Within r2SCAN meta-GGA, PtFe2W (space group I-4m2) is found to have a volume scaling exponent of the magnetic moment of 1.42 and a bulk modulus (K) of 235 GPa. Cs2KTbCl6 (space group Fm-3m) was studied in r²SCAN+rVV10 shifted to the HSE06 gap (remark: 4f levels left out), where its long-wavelength index of refraction equals 1.63, its clamped-ion dielectric permittivity ε(∞) equals 2.66, its refractive index at 589 nm equals 1.65, its Abbe number (ν_d) equals 45, its E_onset (direct absorption, α = 1/μm) equals 6.78 eV and its calculated offset of the absorption onset above the band gap equals 0.17 eV. Within r2SCAN meta-GGA, NaAs (space group P21/c) is found to have a static ε_r of 13. amorphous Ge0.14Sb0.33Te0.53 was studied in r²SCAN+rVV10 (remark: a learned potential made the glass), where its specific mass equals 5.79 g/cc. Within r2SCAN meta-GGA, PaK6O6 (space group R-3) is found to have a m_e* of 21.00 mₑ. The (101) surface of LaNi2Sn2 (space group I4/mmm) (ending in half a plane of La over Ni) was studied in r2SCAN meta-GGA, where its E_surf equals 1.1 J m⁻². Si(001) with a ZrNi3 overlayer was studied in r2SCAN meta-GGA, where its γ_int equals 0.11 J m⁻². HoTmO2(OH)2 (space group Pm) was studied in r²SCAN shifted to the HSE06 gap, where its refractive index at 589 nm normal to the ab plane equals 1.82, its refractive index at 589 nm for light polarized along b equals 1.87 and its refractive index n_a at 589 nm equals 1.87.